At the r²SCAN level, ZrNi$_2$Ir (P4/mmm) shows an elastic shear modulus of 102 GPa, a Young's modulus of elasticity of 263 GPa, a Poisson ratio of 0.29, a calculated density of 12 g/cm³, a B of 211 GPa and a universal anisotropy index (5G_V/G$_R$ + K$_V$/K$_R$ − 6) of 0.45.
According to r²SCAN, neodymium cobalt arsenide (NdCo2As2) (I4/mmm) has an elastic shear modulus of 69.3 GPa, a Young's modulus of elasticity of 173 GPa, a Poisson ratio of 0.25, a calculated density of 8.29 g/cm³, a B of 114 GPa and a universal anisotropy index (5G_V/G$_R$ + K$_V$/K$_R$ − 6) of 0.59.
According to r²SCAN, CaV$_2$O$_6$ (Pbcn) has an elastic shear modulus of 54 GPa and a Young's modulus of elasticity of 139 GPa.
According to r²SCAN, Ca$_2$Ir$_4$GaGe$_3$ (P$\bar{4}$m2) has an elastic shear modulus of 46.2 GPa, a Young's modulus of elasticity of 126 GPa, a Poisson ratio of 0.36, a calculated density of 10.5 g/cm³, a B of 147 GPa and a universal anisotropy index (5G_V/G$_R$ + K$_V$/K$_R$ − 6) of 0.16.
According to r²SCAN, Hf$_2$Si (I4/mcm) has an elastic shear modulus of 109 GPa and a Young's modulus of elasticity of 263 GPa.
According to r²SCAN, Fe$_2$Rh$_6$B (Fm$\bar{3}$m) has an elastic shear modulus of 102 GPa, a Young's modulus of elasticity of 267 GPa, a Poisson ratio of 0.31, a calculated density of 10.4 g/cm³, a B of 238 GPa and a universal anisotropy index (5G_V/G$_R$ + K$_V$/K$_R$ − 6) of 0.07.
According to r²SCAN, Mg$_2$Si$_5$N$_8$ (Cc) has an elastic shear modulus of 112 GPa, a Young's modulus of elasticity of 274 GPa, a Poisson ratio of 0.22, a calculated density of 2.97 g/cm³, a B of 165 GPa and a universal anisotropy index (5G_V/G$_R$ + K$_V$/K$_R$ − 6) of 0.05.
Experiment gives NbO2 (I41/a) a shear modulus of 97.19 GPa (tetragonal, 296 K, Hill average from single-crystal constants, ultrasonic pulse), a Poisson's ratio of 0.318 (tetragonal, 298 K, Hill average from single-crystal constants, ultrasonic pulse), a density of 5.9 g/cm³ (single crystal, 293 K) and a bulk modulus of 235 GPa. According to r²SCAN, body-centered tetragonal NbO$_2$ (I4$_1$/a) has an elastic shear modulus of 91.1 GPa, a Young's modulus of elasticity of 242 GPa, a Poisson ratio of 0.33, a calculated density of 5.88 g/cm³, a B of 236 GPa and a universal anisotropy index (5G_V/G$_R$ + K$_V$/K$_R$ − 6) of 0.43.
According to r²SCAN, SrAu$_2$In$_5$ (Immm) has an elastic shear modulus of 22.9 GPa, a Young's modulus of elasticity of 60.9 GPa, a Poisson ratio of 0.33, a calculated density of 8.83 g/cm³, a B of 58.3 GPa and a universal anisotropy index (5G_V/G$_R$ + K$_V$/K$_R$ − 6) of 0.48.
At the r²SCAN level, MnGaSn (I4/mmm) shows an elastic shear modulus of 38 GPa and a Young's modulus of elasticity of 95 GPa.
At the r2SCAN+rVV10 level, Dy$_2$Te$_5$O$_{13}$ (P$\bar{1}$) shows an elastic shear modulus of 33 GPa and a Young's modulus of elasticity of 81 GPa.
At the r²SCAN level, Cs$_4$Mg$_3$CdF$_{12}$ (R$\bar{3}$m) shows an elastic shear modulus of 25.6 GPa, a Young's modulus of elasticity of 66.1 GPa, a Poisson ratio of 0.29, a calculated density of 4.72 g/cm³, a B of 52.9 GPa and a universal anisotropy index (5G_V/G$_R$ + K$_V$/K$_R$ − 6) of 0.10.
According to r2SCAN+rVV10, BaTaNS$_2$ (P4mm) has an elastic shear modulus of 47 GPa and a Young's modulus of elasticity of 118 GPa.
According to r2SCAN+rVV10, LaYGeSe (R3m) has an elastic shear modulus of 40.3 GPa, a Young's modulus of elasticity of 101 GPa, a Poisson ratio of 0.25, a calculated density of 5.78 g/cm³, a B of 67.0 GPa and a universal anisotropy index (5G_V/G$_R$ + K$_V$/K$_R$ − 6) of 0.91.
At the r2SCAN+rVV10 level, ordered PbTe$_{0.5}$Se$_{0.5}$ (R$\bar{3}$m) shows an elastic shear modulus of 29 GPa and a Young's modulus of elasticity of 72 GPa.
At the r2SCAN+rVV10 level, GaAl$_2$Te$_3$ (C2/m) shows an elastic shear modulus of 13.5 GPa, a Young's modulus of elasticity of 33.6 GPa, a Poisson ratio of 0.25, a calculated density of 4.50 g/cm³, a B of 18.6 GPa and a universal anisotropy index (5G_V/G$_R$ + K$_V$/K$_R$ − 6) of 2.7.
At the r²SCAN level, CaAu$_2$In$_3$ (Pmc2$_1$) shows an elastic shear modulus of 15.5 GPa, a Young's modulus of elasticity of 43.3 GPa, a Poisson ratio of 0.39, a calculated density of 9.35 g/cm³ and a B of 67.4 GPa.
According to r²SCAN, Sc$_3$Ru$_3$Ge$_2$Si (P$\bar{6}$2m) has an elastic shear modulus of 99.2 GPa, a Young's modulus of elasticity of 247 GPa, a Poisson ratio of 0.25, a calculated density of 7.17 g/cm³, a B of 161 GPa and a universal anisotropy index (5G_V/G$_R$ + K$_V$/K$_R$ − 6) of 0.22.
At the r2SCAN+rVV10 level, BaSrGa (I4mm) shows an elastic shear modulus of 12.0 GPa, a Young's modulus of elasticity of 29.6 GPa, a Poisson ratio of 0.23, a calculated density of 4.12 g/cm³, a B of 17.9 GPa and a universal anisotropy index (5G_V/G$_R$ + K$_V$/K$_R$ − 6) of 0.53.
According to r²SCAN, Rh$_2$CuGe (Fm$\bar{3}$m) has an elastic shear modulus of 78.2 GPa, a Young's modulus of elasticity of 210 GPa, a Poisson ratio of 0.34, a calculated density of 10.9 g/cm³, a B of 226 GPa and a universal anisotropy index (5G_V/G$_R$ + K$_V$/K$_R$ − 6) of 0.27.
According to r2SCAN+U, CrF3 (R-3c) has an elastic shear modulus of 16 GPa and a Young's modulus of elasticity of 41 GPa.
According to r²SCAN, MgPt$_3$Ga$_2$ (P6/mmm) has an elastic shear modulus of 68.7 GPa, a Young's modulus of elasticity of 179 GPa, a Poisson ratio of 0.30, a calculated density of 11.7 g/cm³, a B of 151 GPa and a universal anisotropy index (5G_V/G$_R$ + K$_V$/K$_R$ − 6) of 0.60.
At the r2SCAN+rVV10 level, Ga$_2$GeTe (I$\bar{4}$2d) shows an elastic shear modulus of 34 GPa and a Young's modulus of elasticity of 84 GPa.
According to r2SCAN+U, LiTi2O4 (C2/m) has an elastic shear modulus of 68.2 GPa, a Young's modulus of elasticity of 178 GPa, a Poisson ratio of 0.30, a calculated density of 3.66 g/cm³, a B of 151 GPa and a universal anisotropy index (5G_V/G$_R$ + K$_V$/K$_R$ − 6) of 0.97.
According to r2SCAN+rVV10, TlAgTe$_2$ (P4/nmm) has an elastic shear modulus of 12 GPa and a Young's modulus of elasticity of 33 GPa.
At the r²SCAN level, CaIrPdGe2 (I-4m2) shows an elastic shear modulus of 38.5 GPa, a Young's modulus of elasticity of 103 GPa, a Poisson ratio of 0.34, a calculated density of 8.80 g/cm³, a B of 106 GPa and a universal anisotropy index (5G_V/G$_R$ + K$_V$/K$_R$ − 6) of 0.94.
Experiment gives SiSeS (phase not stated) a density of 2.67 g/cm³ (orthorhombic, shock-synthesised, X-ray density). According to r2SCAN+rVV10, SiSeS (Ima2) has an elastic shear modulus of 7.5 GPa, a Young's modulus of elasticity of 19.3 GPa, a Poisson ratio of 0.30, a calculated density of 2.93 g/cm³, a B of 11.8 GPa and a universal anisotropy index (5G_V/G$_R$ + K$_V$/K$_R$ − 6) of 17.
At the r²SCAN level, Mg2FeNb2O8 (C2/c) shows an elastic shear modulus of 63 GPa and a Young's modulus of elasticity of 167 GPa.
At the r2SCAN+U level, BiCrWO6 (P42nm) shows an elastic shear modulus of 74.6 GPa, a Young's modulus of elasticity of 197 GPa, a Poisson ratio of 0.32, a calculated density of 8.08 g/cm³, a B of 180 GPa and a universal anisotropy index (5G_V/G$_R$ + K$_V$/K$_R$ − 6) of 2.0.
At the GGA-PBEsol level, Mg$_3$TaN$_3$F (Pm$\bar{3}$m) shows an elastic shear modulus of 136 GPa and a Young's modulus of elasticity of 331 GPa.
At the r²SCAN level, Na$_2$SbB$_3$O$_8$ (P2$_1$/c) shows an elastic shear modulus of 35.6 GPa, a Young's modulus of elasticity of 86.2 GPa, a Poisson ratio of 0.21, a calculated density of 3.53 g/cm³, a B of 41.6 GPa and a universal anisotropy index (5G_V/G$_R$ + K$_V$/K$_R$ − 6) of 2.6.
According to r2SCAN+rVV10, Bi2SbTe (R-3m) has an elastic shear modulus of 11.3 GPa, a Young's modulus of elasticity of 31.7 GPa, a Poisson ratio of 0.41, a calculated density of 8.57 g/cm³, a B of 56.5 GPa and a universal anisotropy index (5G_V/G$_R$ + K$_V$/K$_R$ − 6) of 39.